Computed values

compound; space group; theory; highest LO frequency of the IR-active modes [cm^-1]
cubic ZnNiCr4S8; F-43m, No. 216; r²SCAN and HSE06; 388